At the r2SCAN+DMFT at 600 K with a fixed double counting level, FePd6Au (space group P4/mmm) (double counting: fixed, bands: r2scan, kelvin: 600) shows a magnetic-ion share of the DMFT DOS at the gap edge where that share is smaller (0 if gapless or if a wide band sets the gap) of 0.00 % and a mean long-time local moment on iron in dynamical mean-field theory of 3.12 μ_B.

According to r2SCAN+DMFT at 600 K, rhombohedral In3WO6 (space group No. 148) (double counting: following, kelvin: 600) has a magnetic-ion share of the DMFT DOS at the gap edge where that share is smaller (0 if gapless or if a wide band sets the gap) of 0.00 %.

According to r2SCAN+DMFT at 600 K with a fixed double counting, tetragonal NaMn4N4 (space group No. 87) (double counting: fixed, bands: r2scan, kelvin: 600) has a magnetic-ion share of the DMFT DOS at the gap edge where that share is smaller (0 if gapless or if a wide band sets the gap) of 0.00 %.

According to PBEsol+DMFT at 600 K with a fixed double counting, cubic Ti4Ni2C (space group No. 227) (double counting: fixed, bands: pbesol, kelvin: 600) has a magnetic-ion share of the DMFT DOS at the gap edge where that share is smaller (0 if gapless or if a wide band sets the gap) of 0.00 %.

According to r2SCAN+DMFT at 600 K with a fixed double counting, hexagonal Nb2Mn3Ga (space group No. 194) (double counting: fixed, bands: r2scan, kelvin: 600) has a magnetic-ion share of the DMFT DOS at the gap edge where that share is smaller (0 if gapless or if a wide band sets the gap) of 0.00 %.

At the r2SCAN+DMFT at 600 K with U = 5.9 eV, J = 0.75 eV and a fixed double counting level, tetragonal BaCoZnAs2 (space group No. 119) (u: 5.9, j: 0.75, double counting: fixed, bands: r2scan, kelvin: 600) shows a magnetic-ion share of the DMFT DOS at the gap edge where that share is smaller (0 if gapless or if a wide band sets the gap) of 0.00 %.

According to r2SCAN+DMFT at 600 K with a fixed double counting, hexagonal Mn3Fe2Si3 (space group No. 193) (double counting: fixed, kelvin: 600) has a magnetic-ion share of the DMFT DOS at the gap edge where that share is smaller (0 if gapless or if a wide band sets the gap) of 0.00 %.

At the PBEsol+DMFT at 600 K with a fixed double counting level, tetragonal HfVGe (space group No. 139) shows a magnetic-ion share of the DMFT DOS at the gap edge where that share is smaller (0 if gapless or if a wide band sets the gap) of 0.00 %.

At the PBEsol+DMFT at 600 K with a fixed double counting level, Fe4Ge3Si (space group R3) (double counting: fixed, bands: pbesol, kelvin: 600) shows a magnetic-ion share of the DMFT DOS at the gap edge where that share is smaller (0 if gapless or if a wide band sets the gap) of 0.00 %.

At the PBEsol+DMFT at 600 K with J = 0.4 eV and a fixed double counting level, Fe2Co2Al (space group R-3m) (j: 0.4, double counting: fixed, bands: pbesol, kelvin: 600) shows a magnetic-ion share of the DMFT DOS at the gap edge where that share is smaller (0 if gapless or if a wide band sets the gap) of 0.00 %.

According to PBEsol+DMFT at 600 K with U = 3.5 eV and J = 0.49 eV, cubic ZrMo3N4 (space group No. 221) (u: 3.5, j: 0.49, double counting: following, bands: pbesol, kelvin: 600) has a magnetic-ion share of the DMFT DOS at the gap edge where that share is smaller (0 if gapless or if a wide band sets the gap) of 0.00 %.

According to r2SCAN+DMFT at 600 K with a fixed double counting, orthorhombic YFe2C2 (space group No. 70) (double counting: fixed, bands: r2scan, kelvin: 600) has a magnetic-ion share of the DMFT DOS at the gap edge where that share is smaller (0 if gapless or if a wide band sets the gap) of 0.00 %.

At the PBEsol+DMFT at 600 K with J = 0.35 eV and a fixed double counting level, Zr3Cr2Ga6 (space group Pmmn) (j: 0.35, double counting: fixed, bands: pbesol, kelvin: 600) shows a magnetic-ion share of the DMFT DOS at the gap edge where that share is smaller (0 if gapless or if a wide band sets the gap) of 0.00 %.

At the PBEsol+DMFT at 600 K with a fixed double counting level, orthorhombic FeCo2Pd3 (space group No. 65) (double counting: fixed, bands: pbesol, kelvin: 600) shows a magnetic-ion share of the DMFT DOS at the gap edge where that share is smaller (0 if gapless or if a wide band sets the gap) of 0.00 % and a mean long-time local moment on iron in dynamical mean-field theory of 2.88 μ_B.

According to r2SCAN+DMFT at 600 K, orthorhombic Ti2Si2O7 (space group No. 43) has a magnetic-ion share of the DMFT DOS at the gap edge where that share is smaller (0 if gapless or if a wide band sets the gap) of 92 %.

At the r2SCAN+DMFT at 600 K with U = 10 eV level, zircon-type LuCrO4 (u: 10.0, double counting: following, kelvin: 600) shows a magnetic-ion share of the DMFT DOS at the gap edge where that share is smaller (0 if gapless or if a wide band sets the gap) of 0.00 %.

At the r2SCAN+DMFT at 600 K with U = 6.9 eV and a fixed double counting level, orthorhombic MnCoB3 (space group No. 63) (u: 6.9, double counting: fixed, bands: r2scan, kelvin: 600) shows a magnetic-ion share of the DMFT DOS at the gap edge where that share is smaller (0 if gapless or if a wide band sets the gap) of 0.00 %.

At the r2SCAN+DMFT at 600 K with a fixed double counting level, rhombohedral MnFe (space group No. 166) (double counting: fixed, kelvin: 600) shows a magnetic-ion share of the DMFT DOS at the gap edge where that share is smaller (0 if gapless or if a wide band sets the gap) of 0.00 %.

At the PBEsol+DMFT at 600 K level, tetragonal Ba3Sc2GeV2AsO5 (space group No. 107) (double counting: following, bands: pbesol, kelvin: 600) shows a magnetic-ion share of the DMFT DOS at the gap edge where that share is smaller (0 if gapless or if a wide band sets the gap) of 0.00 %.

At the r2SCAN+DMFT at 600 K with a fixed double counting level, Li2NiMo3N6 (space group P63/mcm) (double counting: fixed, bands: r2scan, kelvin: 600) shows a magnetic-ion share of the DMFT DOS at the gap edge where that share is smaller (0 if gapless or if a wide band sets the gap) of 0.00 %.

At the r2SCAN+DMFT at 600 K level, tetragonal Sr2CuTeO6 (space group No. 87) (double counting: following, kelvin: 600) shows a magnetic-ion share of the DMFT DOS at the gap edge where that share is smaller (0 if gapless or if a wide band sets the gap) of 49 %.

At the r2SCAN+DMFT at 600 K with a fixed double counting level, tetragonal Fe2PdPt (space group No. 123) (double counting: fixed, bands: r2scan, kelvin: 600) shows a magnetic-ion share of the DMFT DOS at the gap edge where that share is smaller (0 if gapless or if a wide band sets the gap) of 0.00 % and a mean long-time local moment on iron in dynamical mean-field theory of 2.63 μ_B.

At the PBEsol+DMFT at 600 K level, triclinic Fe9O10 (space group No. 2) shows a magnetic-ion share of the DMFT DOS at the gap edge where that share is smaller (0 if gapless or if a wide band sets the gap) of 85 %.

At the r2SCAN+DMFT at 600 K with J = 0.4 eV and a fixed double counting level, cubic V4MnCo3 (space group No. 229) (j: 0.4, double counting: fixed, bands: r2scan, kelvin: 600) shows a magnetic-ion share of the DMFT DOS at the gap edge where that share is smaller (0 if gapless or if a wide band sets the gap) of 0.00 %.